DFT results

| Crystal | Space group | Method | Result |
|---|---|---|---|
| AlCs$_3$F$_6$ | R$\bar{3}$ | r2SCAN | density-of-states mass of conduction electrons 0.45 mₑ; effective density of states in the conduction band at room temperature 7.5e+18 cm⁻³; energy separation between the two lowest conduction bands 0.74 eV; hole density-of-states effective mass 41 mₑ; effective DOS N$_v$ (T = 300 K) 6.6e+21 cm⁻³; energy spacing of the two uppermost valence bands 0.00 eV |
| NdO$_4$Sb | P2$_1$/c | r2SCAN | density-of-states mass of conduction electrons 0.55 mₑ; effective density of states in the conduction band at room temperature 1e+19 cm⁻³; energy separation between the two lowest conduction bands 1.64 eV; hole effective mass m$_h$* 5.9 mₑ; hole density-of-states effective mass 8.4 mₑ; effective DOS N$_v$ (T = 300 K) 6.2e+20 cm⁻³ |
| Na$_3$Se$_8$TeTm$_3$ | R$\bar{3}$m | r2SCAN+rVV10 | density-of-states mass of conduction electrons 0.84 mₑ; effective density of states in the conduction band at room temperature 1.9e+19 cm⁻³; energy separation between the two lowest conduction bands 1.04 eV; hole effective mass m$_h$* 0.91 mₑ; hole density-of-states effective mass 4.4 mₑ; effective DOS N$_v$ (T = 300 K) 2.3e+20 cm⁻³ |
| Ca4AsSe2Cl | I4/mmm | r2SCAN+rVV10 | density-of-states mass of conduction electrons 0.82 mₑ; effective density of states in the conduction band at room temperature 1.8e+19 cm⁻³; energy separation between the two lowest conduction bands 0.00 eV; hole effective mass m$_h$* 0.77 mₑ; hole density-of-states effective mass 1.6 mₑ; effective DOS N$_v$ (T = 300 K) 5.1e+19 cm⁻³ |
| BaNb$_2$O$_7$Rb$_2$ | C2/m | r2SCAN | density-of-states mass of conduction electrons 1.4 mₑ; effective density of states in the conduction band at room temperature 4e+19 cm⁻³; energy separation between the two lowest conduction bands 0.06 eV; hole effective mass m$_h$* 3.9 mₑ; hole density-of-states effective mass 6.7 mₑ; effective DOS N$_v$ (T = 300 K) 4.3e+20 cm⁻³ |
| LiVO2F2 | P21/c | r2SCAN | density-of-states mass of conduction electrons 5.5 mₑ; effective density of states in the conduction band at room temperature 3.2e+20 cm⁻³; energy separation between the two lowest conduction bands 0.00 eV; hole effective mass m$_h$* 3.8 mₑ; hole density-of-states effective mass 7.7 mₑ; effective DOS N$_v$ (T = 300 K) 5.4e+20 cm⁻³ |
| Ag$_2$ClNO$_3$ | Pnma | r2SCAN | density-of-states mass of conduction electrons 3.3 mₑ; effective density of states in the conduction band at room temperature 1.5e+20 cm⁻³; energy separation between the two lowest conduction bands 0.00 eV; hole effective mass m$_h$* 3.0 mₑ; hole density-of-states effective mass 6.3 mₑ; effective DOS N$_v$ (T = 300 K) 4e+20 cm⁻³ |
| AcClGeMg | R$\bar{3}$m | r2SCAN+rVV10 | density-of-states mass of conduction electrons 1.9 mₑ; effective density of states in the conduction band at room temperature 6.7e+19 cm⁻³; energy separation between the two lowest conduction bands 0.26 eV; hole effective mass m$_h$* 1.9 mₑ; hole density-of-states effective mass 4.3 mₑ; effective DOS N$_v$ (T = 300 K) 2.2e+20 cm⁻³ |
| Fr$_2$GaLi$_3$O$_4$ | Ibam | r2SCAN | density-of-states mass of conduction electrons 0.33 mₑ; effective density of states in the conduction band at room temperature 4.7e+18 cm⁻³; energy separation between the two lowest conduction bands 0.72 eV; hole effective mass m$_h$* 4.9 mₑ; hole density-of-states effective mass 9.3 mₑ; effective DOS N$_v$ (T = 300 K) 7.2e+20 cm⁻³ |
| Cl$_4$Li$_2$V | Cmmm | r2SCAN+U | density-of-states mass of conduction electrons 4.7 mₑ; effective density of states in the conduction band at room temperature 2.6e+20 cm⁻³; energy distance to the next-lowest conduction band with the same spin orientation 0.12 eV; hole effective mass m$_h$* 8.5 mₑ; hole density-of-states effective mass 13 mₑ; effective DOS N$_v$ (T = 300 K) 1.1e+21 cm⁻³ |
| Pd$_2$RaS$_4$ | P2$_1$/m | r2SCAN | density-of-states mass of conduction electrons 1.4 mₑ; effective density of states in the conduction band at room temperature 4.3e+19 cm⁻³; energy separation between the two lowest conduction bands 0.65 eV; hole effective mass m$_h$* 2.2 mₑ; hole density-of-states effective mass 3.8 mₑ; effective DOS N$_v$ (T = 300 K) 1.9e+20 cm⁻³ |
| BiLaO$_3$ | R3c | r2SCAN | density-of-states mass of conduction electrons 3.3 mₑ; effective density of states in the conduction band at room temperature 1.5e+20 cm⁻³; energy separation between the two lowest conduction bands 0.28 eV; hole effective mass m$_h$* 4.1 mₑ; hole density-of-states effective mass 5.6 mₑ; effective DOS N$_v$ (T = 300 K) 3.3e+20 cm⁻³ |
| CH$_4$FrN$_3$ | Pnma | r2SCAN+rVV10 | density-of-states mass of conduction electrons 0.74 mₑ; effective density of states in the conduction band at room temperature 1.6e+19 cm⁻³; energy separation between the two lowest conduction bands 0.43 eV; hole effective mass m$_h$* 3.1 mₑ; hole density-of-states effective mass 4.5 mₑ; effective DOS N$_v$ (T = 300 K) 2.4e+20 cm⁻³ |
| TiO(SeO4) | C2/c | r2SCAN | density-of-states mass of conduction electrons 5.6 mₑ; effective density of states in the conduction band at room temperature 3.3e+20 cm⁻³; energy separation between the two lowest conduction bands 0.00 eV; hole effective mass m$_h$* 7.2 mₑ; hole density-of-states effective mass 11 mₑ; effective DOS N$_v$ (T = 300 K) 9.5e+20 cm⁻³ |
| LiGdMnO3 | Cmcm | r2SCAN+U | density-of-states mass of conduction electrons 0.83 mₑ; effective density of states in the conduction band at room temperature 1.9e+19 cm⁻³; energy distance to the next-lowest conduction band with the same spin orientation 2.79 eV; energy separation to the opposite-spin conduction band minimum 0.93 eV; hole effective mass m$_h$* 1.5 mₑ; hole density-of-states effective mass 2.4 mₑ |
| Br$_8$CsGa$_2$Hg | R$\bar{3}$ | r2SCAN+rVV10 | density-of-states mass of conduction electrons 4.0 mₑ; effective density of states in the conduction band at room temperature 2e+20 cm⁻³; energy distance to the next-lowest conduction band with the same spin orientation 2.12 eV; hole effective mass m$_h$* 7.1 mₑ; hole density-of-states effective mass 7.8 mₑ; effective DOS N$_v$ (T = 300 K) 5.5e+20 cm⁻³ |